Simulation summary

Within r²SCAN+U, Lu2VO5 [P212121] (remark: the magnetic order is undecided) is found to have a total spin moment of 1.00 μB per formula unit.
GaV₃C [Cmcm] was studied in r2SCAN, where its total spin moment equals 0.00 μB per formula unit.
W₂MgO₇ [P2₁/m] was studied in r²SCANh, where its total spin moment equals 0.00 μB per formula unit.
Within r2SCAN, Ir₃Co [I4/mmm] is found to have a total spin moment of 2.6 μB per formula unit.
NdLaLiSbO₆ [P1̄] was studied in r2SCAN (remark: 4f moments left out), where its total spin moment equals 0.00 μB per formula unit.
Within r²SCAN+rVV10, CaAgSn2Te4 [P4/mmm] is found to have a total spin moment of 0.00 μB per formula unit.
Mg₃Tl₂Cl₆ [P3̄m1] was studied in r²SCAN+rVV10, where its total spin moment equals 0.00 μB per formula unit.
Within r²SCAN+rVV10, AuCuNa [Imma] is found to have a total spin moment of 0.00 μB per formula unit.
gadolinium oxytelluride [I4/mmm] was studied in r2SCAN, where its total spin moment equals 0.00 μB per formula unit.
Within r2SCAN, Pu₂Te₄O₁₁Cl₂ [P1̄] is found to have a total spin moment of 8.00 μB per formula unit.
Ca2AgO3 [Aem2] was studied in r2SCAN, where its total spin moment equals 0.00 μB per formula unit.
PdMgSi₂S₆ [C2/m] was studied in optB86b-vdW, where its total spin moment equals 0.00 μB per formula unit.
Within r²SCAN+rVV10, Pd₃NbTe₃ [Pmma] is found to have a total spin moment of 0.00 μB per formula unit.
Within r2SCAN, SnMn₃ [Fm3̄m] (remark: not the ground state) is found to have a total spin moment of 11.02 μB per formula unit.
Within HSE06, NbTaK₂O₆ [R3] is found to have a total spin moment of 0.00 μB per formula unit.
InMgF₃ [Pm3̄m] was studied in r²SCAN+rVV10, where its total spin moment equals 0.00 μB per formula unit.